When SrAgIn2Ge in I4mm is calculated with SevenNet-l3i5 (machine-learned potential), the unit cell volume is 257.5 Å³ and the number of atoms in the cell is 10. We ran MACE-MPA-0 (machine-learned potential) on tetragonal Al1 Rh1 W2 in I4/mmm, #139 and found that its conventional cell volume (Z = 2) is 118.8 Å³ and its volume per atom is 14.85 Å³. We ran SevenNet-0 (machine-learned potential) on orthorhombic As3 In5 Sb2 in Imm2, #44 and found that its unit cell volume is 645.1 Å³ and its number of formula units Z is 2. We ran DFT-HSE06 on monoclinic Ba1 Fe1 Li1 Se3 in C2/m, #12 and found that its volume of the conventional unit cell is 629.3 Å³ and its number of formula units Z is 4. We ran EAM (force field) on tetragonal Ta3 W2 in I4/mmm, #139 and found that its cell volume V (Z = 2) is 170.2 Å³. When tetragonal Si3 Zr5 in I4/mcm, #140 is calculated with PET-OMat-S (machine-learned potential), the volume of the conventional unit cell is 613.9 Å³ and the number of formula units Z is 4. When TaMo2C3 in P-6m2 is calculated with DFT-PBE, the unit-cell volume is 129.4 Å³ and the number of atoms in the cell is 12. When Na4FeNi2O6 in C2/m is calculated with PBE+U, the unit cell volume (26 atoms) is 352.3 Å³. We ran DFT-r2SCAN on MgTiTeO6 in P312 and found that its cell volume is 100.7 Å³ and its number of formula units Z is 1. When orthorhombic Hf1 N2 Ti1 in Pmmn, #59 is calculated with DFT-r2SCAN, the unit cell volume is 84.99 Å³ and the number of formula units Z is 2. We ran DFT-PBEsol on hexagonal Mg3 Sn1 in P6_3/mmc, #194 and found that its unit cell volume (Z = 2) is 176.7 Å³. We ran DFT-r2SCAN on orthorhombic Ge2 Hf1 O8 Si1 in Pmmm, #47 and found that its unit cell volume is 118.3 Å³ and its number of formula units Z is 1. We ran LAK on rhombohedral Li3 P1 in R-3m, #166 and found that its unit-cell volume (hexagonal axes, Z = 9) is 497.5 Å³ and its volume per atom is 13.82 Å³. We ran DFT-r2SCAN on trigonal C1 Se1 Ta2 in P-3m1, #164 and found that its cell volume is 130.1 Å³ and its number of formula units Z is 2. When rock-salt HfN is calculated with DFT-r2SCAN, the unit cell volume is 92.64 Å³ and the number of formula units Z is 4. We ran DFT-r2SCAN on tetragonal Co8 Ni3 Pt1 W4 in I4/mmm, #139 and found that its unit cell volume (Z = 2) is 375.8 Å³. When cubic Cu1 Mg3 O4 in Pm-3m, #221 is calculated with r2SCANh, the unit cell volume is 73.68 Å³, the number of formula units Z is 1 and the volume per atom is 9.210 Å³. We ran DFT-r2SCAN on trigonal N13 Si4 Ti3 W4 in P-3m1, #164 and found that its cell volume V is 246.2 Å³, its number of formula units Z is 1 and its volume per atom is 10.26 Å³. We ran PET-OMat-S (machine-learned potential) on trigonal C2 In2 Mn3 V1 in P3m1, #156 and found that its unit cell volume is 102.9 Å³, its number of atoms in the cell is 8 and its volume per atom is 12.86 Å³. When cubic Ba1 O6 Sc1 Sr1 Ta1 in F-43m, #216 is calculated with MACE-MPA-0 (machine-learned potential), the unit-cell volume (Z = 4) is 561.4 Å³. When ZrSe3 in P21/m is calculated with rev-vdW-DF2, the cell volume (Z = 2) is 190.5 Å³ and the volume per atom is 23.82 Å³. We ran r2SCAN+D3(BJ) on trigonal Ge1 S2 Se4 Sn2 in P3m1, #156 and found that its volume of the conventional unit cell (Z = 1) is 216.3 Å³ and its volume per atom is 24.03 Å³. We ran DFT-r2SCAN on tetragonal Ba2 O8 Si2 Ti1 in P4bm, #100 and found that its unit cell volume is 381.4 Å³ and its number of atoms in the cell is 26. When cubic N1 Ni3 Zn1 in Pm-3m, #221 is calculated with DFT-r2SCAN, the conventional cell volume (5 atoms) is 51.65 Å³.